WNi6Al (P4/mmm)
functional: r2SCAN
interband imaginary permittivity ε″ at 0.5 eV: 34
interband imaginary permittivity ε″ at 0.75 eV: 49
interband imaginary permittivity ε″ at 1 eV: 51
interband imaginary permittivity ε″ at 1.25 eV: 44
interband imaginary permittivity ε″ at 1.5 eV: 50
interband imaginary permittivity ε″ at 2 eV: 34

EuSi2 (P6/mmm)
functional: r2SCAN
interband imaginary permittivity ε″ at 0.5 eV: 73
interband imaginary permittivity ε″ at 0.75 eV: 61
interband imaginary permittivity ε″ at 1 eV: 57
interband imaginary permittivity ε″ at 1.25 eV: 43
interband imaginary permittivity ε″ at 1.5 eV: 33
interband imaginary permittivity ε″ at 2 eV: 15

PdCuAg2 (Pmma)
functional: r2SCAN
interband imaginary permittivity ε″ at 3 eV: 8.1
interband imaginary permittivity ε″ at 5 eV: 4.2

Rh5PtGa6 (Immm)
functional: r2SCAN
interband imaginary permittivity ε″ at 0.5 eV: 20
interband imaginary permittivity ε″ at 0.75 eV: 12
interband imaginary permittivity ε″ at 1 eV: 12
interband imaginary permittivity ε″ at 1.25 eV: 14
interband imaginary permittivity ε″ at 1.5 eV: 14
interband imaginary permittivity ε″ at 2 eV: 12

MgAuAl4Ge2 (R-3m)
functional: r2SCAN
interband imaginary permittivity ε″ at 0.5 eV: 21
interband imaginary permittivity ε″ at 0.75 eV: 19
interband imaginary permittivity ε″ at 1 eV: 11
interband imaginary permittivity ε″ at 1.25 eV: 9.1
interband imaginary permittivity ε″ at 1.5 eV: 10
interband imaginary permittivity ε″ at 2 eV: 13

Y2ZnS (Cmcm)
functional: r2SCAN
interband imaginary permittivity ε″ at 0.5 eV: 44
interband imaginary permittivity ε″ at 0.75 eV: 50
interband imaginary permittivity ε″ at 1 eV: 32
interband imaginary permittivity ε″ at 1.25 eV: 22
interband imaginary permittivity ε″ at 1.5 eV: 19
interband imaginary permittivity ε″ at 2 eV: 8.0

NbW4 (C2/m)
functional: r2SCAN
interband imaginary permittivity ε″ at 0.5 eV: 24
interband imaginary permittivity ε″ at 0.75 eV: 22
interband imaginary permittivity ε″ at 1 eV: 36
interband imaginary permittivity ε″ at 1.25 eV: 34
interband imaginary permittivity ε″ at 1.5 eV: 30
interband imaginary permittivity ε″ at 2 eV: 23

WMo2Cr (F-43m)
functional: r2SCAN
interband imaginary permittivity ε″ at 3 eV: 25
interband imaginary permittivity ε″ at 5 eV: 19

Ba2Ag2Zn15 (R-3m)
functional: r2SCAN
interband imaginary permittivity ε″ at 3 eV: 10
interband imaginary permittivity ε″ at 5 eV: 3.8

Mo3Zn3C (Fd-3m)
functional: r2SCAN
interband imaginary permittivity ε″ at 0.5 eV: 53
interband imaginary permittivity ε″ at 0.75 eV: 51
interband imaginary permittivity ε″ at 1 eV: 58
interband imaginary permittivity ε″ at 1.25 eV: 55
interband imaginary permittivity ε″ at 1.5 eV: 35
interband imaginary permittivity ε″ at 2 eV: 23

Y2NiIrIn4 (Amm2)
functional: r2SCAN
interband imaginary permittivity ε″ at 0.5 eV: 52
interband imaginary permittivity ε″ at 0.75 eV: 33
interband imaginary permittivity ε″ at 1 eV: 31
interband imaginary permittivity ε″ at 1.25 eV: 22
interband imaginary permittivity ε″ at 1.5 eV: 21
interband imaginary permittivity ε″ at 2 eV: 18

Ba3Mg7Zn2 (R-3m)
functional: r2SCAN
interband imaginary permittivity ε″ at 3 eV: 8.2
interband imaginary permittivity ε″ at 5 eV: 1.9

TiNb2Zn6 (P6/mmm)
functional: r2SCAN
interband imaginary permittivity ε″ at 3 eV: 9.4
interband imaginary permittivity ε″ at 5 eV: 12

LaScRh2Ga2 (P-3m1)
functional: r2SCAN
interband imaginary permittivity ε″ at 0.5 eV: 60
interband imaginary permittivity ε″ at 0.75 eV: 43
interband imaginary permittivity ε″ at 1 eV: 30
interband imaginary permittivity ε″ at 1.25 eV: 25
interband imaginary permittivity ε″ at 1.5 eV: 22
interband imaginary permittivity ε″ at 2 eV: 17

ScGeSe (P4/nmm)
functional: r2SCAN
interband imaginary permittivity ε″ at 3 eV: 17
interband imaginary permittivity ε″ at 5 eV: 10

Mg3Ti2TaN6 (C2/m)
functional: r2SCAN
interband imaginary permittivity ε″ at 3 eV: 12
interband imaginary permittivity ε″ at 5 eV: 5.1